Ba3In2Al3 (space group P63/mmc)
functional: DFT-r2SCAN
position of the reflectivity dip: 480 nm
reflectance R(λ_dip): 48 %

Co3Ir5 (space group C2/c)
functional: DFT-r2SCAN
Js: 0.83 T
P(EF): -12 %

amorphous Zn-Si-W-O (cation ratio Zn:Si:W = 52:30:18)
functional: r2SCAN+rVV10
remark: a learned potential made the glass
dielectric constant (electronic part): 3.20
static dielectric constant: 8.94

Ti0.7Hf0.3O2 on a 4H-SiC substrate
functional: r2SCAN with hybrid band edges
remark: a learned potential made the glass
hole barrier height: 2.001 eV

Cl6CsPbPd (space group C2)
functional: r2SCAN+rVV10
effective mass of holes at 18° to the a-axis: 17 m0
hole effective mass along the b axis: 21 m0
valence-band hole effective mass at an angle of 18° to the reciprocal axis c*: 44 m0

Pd3Te2Se6 (space group R-3)
functional: DFT-HSE06
theoretical electronic band gap: 0.00 eV

P6SnSr7 (space group Ibam)
functional: r2SCAN+rVV10
electric field gradient (EFG) Vzz at tin nuclei: 8.61 ×10²¹ V/m²
EFG asymmetry (Sn): 0.29

Au2CaS2 (space group I41/amd)
functional: DFT-r2SCAN
magnitude of CQ(S): 12.5 MHz
highest S NQR frequency: 6.41 MHz